Sr9H14O2 (space group P-3); r²SCAN; energy above the convex hull: 45 meV/atom; cohesive energy: 3.17 eV per atom; mass density: 3.01 g/cm3
MnGaPa2O8 (space group C2/m); r²SCAN; energy above the convex hull: 114 meV/atom; cohesive energy: 6.46 eV per atom; mass density: 7.66 g/cm3; formation enthalpy with spin-orbit coupling: -3.018 eV per atom
LuZn3As3 (space group P63/mmc); r²SCAN; energy above the convex hull: 12 meV/atom; cohesive energy: 3.11 eV per atom; mass density: 6.76 g/cm3
LaFeGe2O7 (space group P21/c); r2SCAN+U; energy above the convex hull: 3 meV/atom; mass density: 5.26 g/cm3